r2SCAN+rVV10 with HSE06 band edges predicts that Cl(Se) in gray Se has a no-phonon line energy for hole trapping by the defect in charge state -1 of 0.85 eV. r2SCAN+rVV10 with HSE06 band edges predicts that interstitial Te in Mg2TeSe (Cm) has a 0–0 transition energy for electron capture starting from charge state +2 of 2.11 eV, a Franck–Condon shift for electron capture at charge +2 of 0.86 eV, an emission maximum assuming radiative electron capture by a center of charge +2 of 1.25 eV and a spectral width of the emission at T = 300 K (e⁻ capture, initial q = +2) of 0.50 eV. r2SCAN with HSE06 band edges gives Cr(i) in C-type Dy2O3 (remark: further charges may be stable) a no-phonon line energy for hole trapping by the defect in charge state +2 of 3.15 eV, a relaxation energy for hole capture in charge state +2 of 1.59 eV, an average vibrational quantum for hole capture by a center of charge +2 of 46 meV, a lower bound on the HR factor for hole capture at charge +2 of 34.5, a classical barrier height Eb for nonradiative h⁺ capture at q = +2 of 0.38 eV and a peak photon energy emitted if hole capture by the +2 charge state is radiative of 1.56 eV. DD-RSH-CAM gives Ru(Ga) in GaAs a 0–0 transition energy for electron capture starting from charge state +1 of 0.94 eV, a Franck–Condon shift for electron capture at charge +1 of 0.22 eV, an average phonon energy for electron capture in charge state +1 of 21 meV, a HR factor S, lower limit (e⁻ capture, charge state +1) of 10.1, a classical barrier height Eb for radiationless electron capture at defect charge +1 of 0.61 eV and an emission maximum assuming radiative electron capture by a center of charge +1 of 0.73 eV. r2SCAN with HSE06 band edges predicts that Cr on In's site in InAlP2 (P-4m2) has a no-phonon line energy for hole trapping by the defect in charge state -1 of 1.27 eV, a relaxation energy for hole capture in charge state -1 of 0.15 eV, an average vibrational quantum for hole capture by a center of charge -1 of 37 meV, a lower bound on the HR factor for hole capture at charge -1 of 4.0, a classical barrier height Eb for nonradiative h⁺ capture at q = -1 of 2.17 eV and a peak photon energy emitted if hole capture by the -1 charge state is radiative of 1.12 eV. r2SCAN with HSE06 band edges gives N(O) in kyanite (Al2SiO5) (P-1) (on the 2i (0.26, 0.5, 0.72) site) a 0–0 transition energy for electron capture starting from charge state 0 of 4.40 eV, a Franck–Condon shift for electron capture at charge 0 of 1.27 eV, an average phonon energy for electron capture in charge state 0 of 92 meV, a HR factor S, lower limit (e⁻ capture, charge state 0) of 13.8 and an emission maximum assuming radiative electron capture by a center of charge 0 of 3.13 eV. r2SCAN+rVV10 with HSE06 band edges gives Si(V) in shcherbinaite (V2O5) a no-phonon line energy for hole trapping by the defect in charge state -1 of 1.94 eV and a classical barrier height Eb for nonradiative h⁺ capture at q = -1 of 0.23 eV. r2SCAN with HSE06 band edges predicts that Pd(Al) in AlN has a no-phonon line energy for hole trapping by the defect in charge state -1 of 2.80 eV, a relaxation energy for hole capture in charge state -1 of 0.51 eV, an average vibrational quantum for hole capture by a center of charge -1 of 77 meV, a lower bound on the HR factor for hole capture at charge -1 of 6.6, a classical barrier height Eb for nonradiative h⁺ capture at q = -1 of 2.60 eV and a peak photon energy emitted if hole capture by the -1 charge state is radiative of 2.30 eV. r2SCAN with HSE06 band edges predicts that N(O) in pseudowollastonite (CaSiO3) (C2/c) (Wyckoff position 8f (0.11, 0.33, 0.12)) (remark: further charges may be stable) has a 0–0 transition energy for electron capture starting from charge state 0 of 4.28 eV, a Franck–Condon shift for electron capture at charge 0 of 1.37 eV, an average phonon energy for electron capture in charge state 0 of 79 meV, a HR factor S, lower limit (e⁻ capture, charge state 0) of 17.3 and an emission maximum assuming radiative electron capture by a center of charge 0 of 2.91 eV. HSE06 predicts that interstitial O in α-quartz SiO2 (P3221) has a no-phonon line energy for hole trapping by the defect in charge state -1 of 4.11 eV and a relaxation energy for hole capture in charge state -1 of 3.48 eV. r2SCAN+rVV10 with HSE06 band edges predicts that v(Rb) in YRbS2 (R-3m) has a 0–0 transition energy for electron capture starting from charge state 0 of 2.85 eV, a Franck–Condon shift for electron capture at charge 0 of 0.50 eV, an average phonon energy for electron capture in charge state 0 of 26 meV, a HR factor S, lower limit (e⁻ capture, charge state 0) of 19.1, a classical barrier height Eb for radiationless electron capture at defect charge 0 of 2.75 eV and an emission maximum assuming radiative electron capture by a center of charge 0 of 2.35 eV. r2SCAN with HSE06 band edges gives N(O) in ordered Hf0.25Zr0.75O2 (P1) (crystallographic site 1a located at 0.34, 0.36, 0.4) (remark: further charges may be stable) a 0–0 transition energy for electron capture starting from charge state 0 of 3.36 eV.